## Li4PCl in R-3m, No. 166
PET-OMat-S (machine-learned potential) results
cell volume (hexagonal axes): 330.7 Å³
number of atoms in the cell: 18
volume per atom: 18.37 Å³

## Cd2HgBe2Te5 in R3m, No. 160
HSE results
volume of the unit cell (hexagonal axes, Z = 3): 897.9 Å³

## Y2Pt2Cd in C2/m, No. 12
PET-OMAD-S (machine-learned potential) results
volume of the unit cell: 211.1 Å³
number of atoms in the cell: 10

## HfPt2Te6 in R-3, No. 148
rVV10 results
volume of the unit cell (hexagonal axes): 790.3 Å³
number of atoms in the cell: 27

## K2GeF6 in P-3m1, No. 164
MACE-MPA-0+D3(BJ) (machine-learned potential) results
volume of the unit cell: 129.8 Å³
number of formula units Z: 1

## ScSi2NbO8 in I-4
r²SCAN+rVV10 results
unit-cell volume: 224.3 Å³
number of formula units Z: 2

## VRuOs in Ama2, No. 40
r²SCAN results
unit cell volume (12 atoms): 164.2 Å³

## NaHf4N5 in R-3m
r²SCAN+rVV10 results
volume of the unit cell (hexagonal axes, 30 atoms): 362.1 Å³
volume per atom: 12.07 Å³

## In2Ga in P-62m, No. 189
rev-vdW-DF2 results
unit cell volume: 224.4 Å³
number of atoms in the cell: 9
volume per atom: 24.93 Å³

## In2SiS in P-4m2
PET-OMAD-S+D3(BJ) (machine-learned potential) results
volume of the conventional unit cell: 104.0 Å³
number of atoms in the cell: 4

## Pb4SnSe4Te in Cm, No. 8
GGA-PBEsol results
remark: doubtful: it relaxed to a cell whose proportions differ from the given one's by over 8%
conventional cell volume (Z = 2): 578.1 Å³

## NbNiSi in F-43m, No. 216
SevenNet-0 (machine-learned potential) results
cell volume V (12 atoms): 181.5 Å³

## Sn2Ge3C in P3m1, No. 156
HSE results
conventional cell volume (Z = 1): 134.1 Å³

## Ba5SrLa2Zn8 in I4/mmm, No. 139
HSE12 results
volume of the unit cell: 1031 Å³
number of atoms in the cell: 32

## BaAgAsS3 in C2/m, No. 12
r²SCAN+rVV10 results
volume of the conventional unit cell: 597.4 Å³
number of atoms in the cell: 24
volume per atom: 24.89 Å³

## Hf4N3O in Cmmm, No. 65
r²SCAN+SOC results
conventional cell volume (16 atoms): 186.3 Å³

## ScTi4P5 in Cmcm, No. 63
r²SCAN+rVV10 results
unit cell volume: 1281 Å³
number of atoms in the cell: 80

## Ag4O3 in I41/amd, No. 141
HISS results
unit-cell volume (Z = 4): 452.9 Å³
volume per atom: 16.18 Å³

## PtGeAs in F-43m, No. 216
MACE-MPA-0 (machine-learned potential) results
unit cell volume: 228.2 Å³
number of atoms in the cell: 12

## Zn(NO3)2 in R-3, No. 148
r²SCAN+rVV10 results
cell volume V (hexagonal axes): 287.8 Å³
number of formula units Z: 3
volume per atom: 10.66 Å³

## K2Cr2B2O7 in P1, No. 1
PBE+U results
unit-cell volume (26 atoms): 395.7 Å³

## ScMoN3 in Ama2, No. 40
GGA-PBEsol results
cell volume V: 257.0 Å³
number of formula units Z: 4

## Cs2Se in P42/mnm, No. 136
GGA-PBE results
cell volume: 373.1 Å³
number of formula units Z: 2

## SnGeB4O6F4 in Cm, No. 8
r²SCAN+rVV10 results
volume of the conventional unit cell: 316.7 Å³
number of formula units Z: 2